Simulation summary

(10-1)-oriented Sr₂Cu₂ZrS₅ surface (C2/m, #12), outermost layer Cu, subsurface S by r2SCAN => isotropic surface stress f (tensile positive) 0.2 N/m
InAlPSb (P2₁/m, #11) by PET-OMat-S (machine-learned potential) (remark: without LO-TO splitting) => highest optical phonon frequency at Γ 368 cm^-1